First-principles data

Q: What does DFT-r2SCAN give for NaEuMo2O8 (I-4)?
A: The Eu 5d electron count per atom (filled states) is 1.1, the europium 5d band centre (filled states only, valence band top at zero) is -3.11 eV, the Eu 4f electron count per atom (filled states) is 6.2, the europium 4f band centre (filled states only, valence band top at zero) is -0.94 eV, the Mo 4d electron count per atom (filled states) is 3.4 and the molybdenum 4d band centre (filled states only, valence band top at zero) is -3.90 eV.

Task: estimate the r2SCAN+rVV10 result for SiO2(10-10) (P3_221) on top of MgSb2O6(101) (P4_2/mnm).
Answer: work of separation per unit area 3.30 J m-2, shortest nearest-neighbour distance across the interface 1.63 Å and interfacial dipole 2.66 eV

Task: estimate the DFT-HSE06 result for AuMgRbTe2 (No. 67).
Answer: computed lowest direct bandgap 3.073 eV

Task: estimate the DFT-r2SCAN result for Al3AgAs2Te2 (No. 115) (-0.8% (100) biaxial strain) (remark: doubtful).
Answer: average ε∞ 8.000 and isotropically averaged refractive index n(λ → ∞) 2.829

Q: What does DFT-PBEsol give for Ti4NO (P2/m)?
A: The mass density is 5.115 g/cm^3, the mean nearest-neighbour (NN) spacing is 2.074 Å, the a-axis length is 4.718 Å, the lattice constant b is 2.965 Å, the lattice parameter c is 5.139 Å and the β angle of the conventional unit cell is 90.09 deg.

Task: estimate the DFT-r2SCAN result for Hf2Ge (No. 189).
Answer: mean imaginary dielectric constant ε₂ due to interband transitions at wavelengths of 800 to 2500 nm 24

Task: estimate the DFT-r2SCAN result for a neutral vacant mercury site (Va_Hg) in SnHgS3 (No. 11).
Answer: change in total cell magnetization due to one vacancy 0.00 Bohr magnetons

Task: estimate the DFT-r2SCAN result for Ga3Pt12Nb (No. 123).
Answer: reflectance at 450 nm 62 %, reflectance at 550 nm 63 %, reflectance at 633 nm 60 % and reflectance at 650 nm 60 %

Q: What does DFT-r2SCAN give for PdRhCr4 (No. 216)?
A: The maximum sphere-projected spin moment is 2.44 Bohr magnetons and the total energy of the lowest non-AM ordering minus that of the lowest AM ordering is -13 meV per magnetic atom.

Task: estimate the DFT-r2SCAN result for Co2SrO3 (No. 65).
Answer: density of electronic states g(E) within roughly 0.4 eV on either side of the Fermi level 0.402 states/eV per atom, spin polarisation near the Fermi level -52.31 % and maximum spin magnetic moment on a single atom 1.157 Bohr magnetons

Task: estimate the DFT-r2SCAN result for Cu9Au2Ag (No. 164) (remark: without LO-TO splitting).
Answer: highest optical phonon frequency at Γ 224 1/cm

Q: What does DFT-r2SCAN give for Ga4GeSb2Te (No. 121)?
A: The Eg (r2SCAN, no SOC) is 0.57 eV.